Calculated properties

crystal	observed	theory	single-crystal elastic constant C33 [GPa]	single-crystal elastic constant C44 [GPa]	single-crystal elastic constant C66 [GPa]
1T-titanium diselenide	C33 = 39 GPa (trigonal, single crystal, inelastic neutron scattering), C44 = 14.3 GPa (trigonal, single crystal, inelastic neutron scattering), C66 = 39 GPa (trigonal, single crystal, inelastic neutron scattering)	revPBE+D3	87.4	31.6	49.5